First-principles data

B2Al3P5 in R3m | r²SCAN | unit cell volume (hexagonal axes, Z = 3) 508.4 Å³ | volume per atom 16.95 Å³
VCrH3 in Cmme | r²SCAN | volume of the unit cell 151.0 Å³ | number of formula units Z 4
La2NiO4 in Fmmm | MACE-MPA-0 (machine-learned potential) | unit cell volume (Z = 4) 380.2 Å³
AgAl3 in Pm-3m | optB88-vdW | unit-cell volume (Z = 1) 69.43 Å³
HfTaTe in P4/nmm | r²SCAN | volume of the unit cell 141.5 Å³ | number of atoms in the cell 6 | volume per atom 23.58 Å³
AuAl8 in I4/mmm | GAM | volume of the unit cell 282.0 Å³ | number of formula units Z 2
C15 CaPt2 in Fd-3m | PET-OMat-S (machine-learned potential) | cell volume 457.7 Å³ | number of formula units Z 8
tetragonal TlS in I4/mcm | LDA | volume of the conventional unit cell 387.3 Å³ | number of atoms in the cell 16
CaLa3Ni14 in R3m | r²SCAN | cell volume (hexagonal axes, 54 atoms) 781.9 Å³
LiTiO(AsO4) in Pnma | r²SCAN | unit cell volume 369.0 Å³ | number of formula units Z 4
Cu2GaAlTe4 in I-4 | HSE | unit cell volume 442.7 Å³ | number of atoms in the cell 16
BaOs2Si2 in I4/mmm | r²SCAN | unit cell volume (10 atoms) 205.0 Å³
LaZnGa in P63mc | GGA-PBEsol | volume of the unit cell 133.4 Å³ | number of formula units Z 2
Ca3Ga8 in Immm | GGA-PBEsol | unit cell volume (22 atoms) 457.1 Å³
Ba2ZrPbO6 in Fm-3m | GGA-PBEsol | cell volume V 602.6 Å³ | number of atoms in the cell 40 | volume per atom 15.06 Å³
CdGa2O4 in P-42m | SevenNet-l3i5 (machine-learned potential) | unit-cell volume (Z = 1) 102.8 Å³ | volume per atom 14.69 Å³